First-principles data

Formula; Space group; Theory; Result
Cu8 Si1; I4/mmm; r2SCAN+rVV10; "volume of the conventional unit cell 204.8 Å³; number of formula units Z 2"
Lu1 Te1; P-6m2; OFR2; volume of the conventional unit cell (2 atoms) 53.54 Å³
S1 Te2 Zr1; P2_1/m; rev-vdW-DF2; "volume of the conventional unit cell 217.4 Å³; number of formula units Z 2"
C12H11N3O4; P2_1; r2SCAN+rVV10; volume of the conventional unit cell (Z = 2) 561.0 Å³
FeTiSbO6; P42nm; HSE06; volume of the conventional unit cell (Z = 2) 194.0 Å³
Cd1 Eu1 Ge1 S4; Ama2; B3LYP; "volume of the conventional unit cell 731.4 Å³; number of atoms in the cell 28"
Ca1 I1 O6 Tl1; P312; r2SCAN+D3(BJ)-ATM; "volume of the conventional unit cell 125.9 Å³; number of atoms in the cell 9; volume per atom 13.99 Å³"
P1 S3 Sn1; C2/m; optB88-vdW; volume of the conventional unit cell (20 atoms) 517.6 Å³